Simulation summary

Mg$_{2}$Ni$_{3}$P in R$\bar{3}$m by r2SCAN → unit cell volume (hexagonal axes) 226.3 Å³, number of formula units Z 3, volume per atom 12.57 Å³
Hf$_{4}$Ru$_{5}$Y in P4/mmm by PBEsol → unit cell volume 170.0 Å³, number of formula units Z 1, volume per atom 17.00 Å³
Hf$_{2}$N$_{3}$Ti in Immm by LDA → unit cell volume (12 atoms) 126.5 Å³
Al$_{3}$Mo$_{4}$Ti in Im$\bar{3}$m by r2SCAN → unit cell volume 243.4 Å³, number of formula units Z 2
Al$_{2}$As$_{3}$Ga$_{2}$Sb in Fmm2 by WC → unit cell volume 786.7 Å³, number of atoms in the cell 32
KTl3Te2SeS in P21, #4 by r²SCAN+rVV10 → unit cell volume (Z = 2) 486.6 Å³
Pb$_{3}$Y in Pm$\bar{3}$m by r2SCAN → unit cell volume 114.9 Å³, number of formula units Z 1
Ba$_{2}$O$_{15}$P$_{5}$Rb in Pc by rVV10 → unit cell volume (Z = 2) 697.4 Å³, volume per atom 15.16 Å³
Be$_{12}$La$_{2}$NbRh$_{3}$ in P6/mmm by r2SCAN → unit cell volume 218.9 Å³, number of atoms in the cell 18
C$_{6}$Si$_{2}$VW$_{3}$ in P3m1 by PET-MAD-S 1.6 (machine-learned potential) → unit cell volume 139.0 Å³, number of atoms in the cell 12
Ba$_{2}$MgMoO$_{6}$ in Fm$\bar{3}$m by PBEsol → unit cell volume (40 atoms) 521.8 Å³
Mn$_{3}$MoTe$_{4}$ in P$\bar{4}$3m by PBEsol (remark: doubtful) → unit cell volume 199.2 Å³, number of formula units Z 1
AlEu$_{2}$Ga in R3m by HSE06+D3(BJ) → unit cell volume (hexagonal axes) 340.8 Å³, number of formula units Z 3, volume per atom 28.40 Å³
O$_{3}$SSn$_{2}$ in R$\bar{3}$m by PBEsol → unit cell volume (hexagonal axes, 36 atoms) 595.7 Å³
Al$_{3}$RhRu$_{2}$ in P4/mmm by r2SCAN → unit cell volume (6 atoms) 79.41 Å³
Fe$_{3}$O$_{10}$Sr$_{4}$ in I4/mmm by r²SCAN+U → unit cell volume 412.8 Å³, number of atoms in the cell 34
CaAg3Ga2 in Cmmm by HSE06 → unit cell volume 239.5 Å³, number of atoms in the cell 12
Pt$_{3}$ReSi$_{4}$Y$_{2}$ in P$\bar{4}$m2 by PBEsol → unit cell volume 168.5 Å³, number of formula units Z 1
Ba3Si2As4 in C2/c by r2SCAN → unit cell volume 1106 Å³, number of atoms in the cell 36
Li2LaCd in Fm-3m by MACE-MPA-0 (machine-learned potential) → unit cell volume 375.7 Å³, number of atoms in the cell 16, volume per atom 23.48 Å³
CuBS3 in P21/c by r2SCAN → unit cell volume (20 atoms) 352.4 Å³, volume per atom 17.62 Å³
CsP$_{3}$Zn$_{4}$ in P4/mmm by PBEsol → unit cell volume (Z = 1) 165.5 Å³, volume per atom 20.69 Å³
BrCuHLi in R3m by PBE → unit cell volume (hexagonal axes) 206.0 Å³, number of atoms in the cell 12, volume per atom 17.16 Å³
Th5Sn3 in P63/mcm by r2SCAN → unit cell volume (Z = 2) 500.6 Å³
Li2Ni3CoO8 in Cm by r²SCAN+U → unit cell volume 259.0 Å³, number of formula units Z 2
InIrTb in P$\bar{6}$2m by r²SCAN+rVV10 → unit cell volume (Z = 3) 188.7 Å³
FeAl2Si in P63/mmc by PBEsol → unit cell volume 105.0 Å³, number of formula units Z 2, volume per atom 13.12 Å³
AlMoTi$_{2}$ in Fm$\bar{3}$m by PET-OMAD-S (machine-learned potential) → unit cell volume 246.5 Å³, number of formula units Z 4
Ir$_{2}$O$_{12}$Sb$_{5}$ in C2/m by PBEsol → unit cell volume 495.5 Å³, number of atoms in the cell 38, volume per atom 13.04 Å³
Al$_{6}$NbTi in P4/mmm by MACE-MPA-0 (machine-learned potential) → unit cell volume (8 atoms) 125.4 Å³, volume per atom 15.68 Å³
BeGa2O4 in R-3 by r2SCAN → unit cell volume (hexagonal axes) 1400 Å³, number of formula units Z 18
AgSn in Cmcm by r2SCAN → unit cell volume (8 atoms) 177.1 Å³